| compound | symmetry | system | functional | result |
|---|---|---|---|---|
| RbPbBr3 | Cmcm | substitutional selenium impurity at the bromine site (Se_Br) | the study of a defect (r²SCAN+rVV10, against HSE06's band edges, with one trapped carrier's self-interaction removed) | classical energy barrier to non-radiative capture at the defect 0.42 eV; defect formation energy E_f (EF at midgap, most favorable chemical potentials) 0.44 eV; acceptor-related emission peak energy 1.22 eV |
| Cu4I3Cl | P-43m | - | PET-OMAD-S (machine-learned potential) | formation energy from the elements -0.27 eV/atom |